According to r2SCAN with HSE06 band edges, N on O's site in Pb6B10O21 (P-1) (site 2i at 0.26 0.68 0.89, in the growth that favours it most) (remark: further charges may be stable) has a formation energy in the 0 charge state with the Fermi level at the valence band maximum of 3.02 eV and a formation energy in the -1 charge state with the Fermi level at the valence band maximum of 4.79 eV.
At the r2SCAN with HSE06 band edges level, a nitrogen dopant on an oxygen site in monoclinic Ca4LaO10B3 (Cm) (4b site (0.32, 0.27, 0.95), under growth conditions most favorable to the defect) shows a formation energy in the +2 charge state with the Fermi level at the valence band maximum of 1.88 eV, a formation energy in the +1 charge state with the Fermi level at the valence band maximum of 1.44 eV, a formation energy in the 0 charge state with the Fermi level at the valence band maximum of 2.16 eV and a formation energy in the -1 charge state with the Fermi level at the valence band maximum of 4.68 eV.